K-phase YSiO₂N (#15), Mg_{Y} center, site 4e at 0 0.01 0.25 | hybrid DFT (HSE06) (remark: further charges may be stable; By its imaginary polar vibration the perfect crystal would distort at 0 K, and these numbers are for the undistorted form) | charge-state transition level (0/-) referenced to the VBM: 1.08 eV | charge-state transition level (0/-) under the CBM: 4.69 eV
4H-ZnS (P63mc), F on S's site, site 2b at 1/3 2/3 0.44 | DD-RSH-CAM | charge-state transition level (+/-) referenced to the VBM: 3.16 eV | charge-state transition level (+/-) under the CBM: 0.97 eV
SrBa₂As₄ (#43), C_{As} center, site 16b at 0.08 0 0.01 | hybrid DFT (HSE06) | charge-state transition level (+/0) referenced to the VBM: 0.81 eV | charge-state transition level (+/0) under the CBM: 0.37 eV | charge-state transition level (0/-) referenced to the VBM: 1.09 eV | charge-state transition level (0/-) under the CBM: 0.09 eV
ordered Sn₀.₅Ge₀.₅O₂ (#109), Al_{Ge} center | r²SCAN with HSE06 band edges (remark: further charges may be stable) | charge-state transition level (0/-) referenced to the VBM: 0.81 eV | charge-state transition level (0/-) under the CBM: 2.25 eV
Ba3P6O6N8 (P-3), interstitial N | hybrid DFT (HSE06) (remark: further charges may be stable) | charge-state transition level (3+/2+) referenced to the VBM: 0.42 eV | charge-state transition level (3+/2+) under the CBM: 5.60 eV | charge-state transition level (2+/+) referenced to the VBM: 1.15 eV | charge-state transition level (2+/+) under the CBM: 4.88 eV | charge-state transition level (+/-) referenced to the VBM: 1.77 eV | charge-state transition level (+/-) under the CBM: 4.25 eV
Ba2OTe (P4/nmm), F on Te's site | r²SCAN+rVV10 with HSE06 band edges | charge-state transition level (+/0) referenced to the VBM: 2.35 eV
NdEr3S6 (P21/m), Nd vacancy | hybrid DFT (HSE06) (remark: 4f levels left out) | charge-state transition level (-/3-) referenced to the VBM: 1.04 eV | charge-state transition level (-/3-) under the CBM: 0.76 eV
monoclinic HfO2 (P21/c), N on O's site next to S on O's site | PBE0 (remark: N_O–S_O(+7) has rearranged away from the named sites; N_O–S_O(+7) may not be converged; N_O–S_O(+5) may not be converged; a level of N_O–S_O may be missing) | charge-state transition level (7+/5+) referenced to the VBM: 1.39 eV